Calculations on Sr3Ir4Ga4 (I-43m, no. 217) with linear response in PBEsol, with spin-orbit coupling yield an electron-phonon coupling strength (SOC included) of 0.52.